* sodium tetrafluoroantimonate(III) (R-3m): LDA unit-cell volume (hexagonal axes) 240.9 Å³, number of formula units Z 3
* Ti<sub>4</sub>Fe<sub>16</sub>AlSi<sub>11</sub> (I4/mmm): r2SCAN cell volume V (Z = 2) 688.6 Å³
* Mo<sub>2</sub>Ir<sub>3</sub>Zn (P4/mmm): r2SCAN volume of the conventional unit cell 86.40 Å³, number of atoms in the cell 6, volume per atom 14.40 Å³
* LiCu2TaSe4 (P-42m): HSE06 volume of the conventional unit cell (8 atoms) 206.5 Å³
* Hf8N5 (P-4m2): PET-OMat-S (machine-learned potential) unit cell volume (13 atoms) 186.6 Å³, volume per atom 14.35 Å³
* BaPdP (I41md): r2SCAN+SOC unit cell volume 288.9 Å³, number of atoms in the cell 12
* In<sub>4</sub>GaAs<sub>5</sub> (I-4): MACE-MPA-0 (machine-learned potential) unit-cell volume 570.0 Å³, number of atoms in the cell 20
* Cs<sub>2</sub>AgF<sub>4</sub> (Cmce): r2SCAN unit cell volume 595.0 Å³, number of formula units Z 4
* TaNb<sub>3</sub>P<sub>4</sub> (C2): LDA conventional cell volume 244.9 Å³, number of formula units Z 2
* Sc<sub>2</sub>GaN<sub>3</sub> (P-3m1): revTPSS conventional cell volume 65.00 Å³, number of formula units Z 1
* KCa2Si3O8(OH) (P-1): r2SCAN unit cell volume 400.0 Å³, number of formula units Z 2
* ZnSn<sub>2</sub>Cl<sub>6</sub> (P2<sub>1</sub>/c): r2SCAN+rVV10 cell volume V (18 atoms) 437.4 Å³, volume per atom 24.30 Å³